Calculated properties

| Compound | Space group | Method | Remark | Result |
|---|---|---|---|---|
| a-Si-Ca-B-O (cation ratio Si:Ca:B = 38:37:25) | - | r²SCAN with HSE06's shift | a learned potential made the glass | calculated Tauc bandgap Eg 6.63 eV; real part of the refractive index at 633 nm 1.599 |
| Ba3TiNb4O15 | Pc, no. 7 | r²SCAN | - | net magnetization 0.0 Bohr magnetons per atom |
| corundum-type Mg4Ta2O9 | P-3c1, no. 165 | r²SCAN+rVV10 | - | ΔEf -3.1 eV per atom |
| Ge2C3 | C2/m | LDA | - | hole conductivity effective mass (directional harmonic mean) 0.250 m₀ |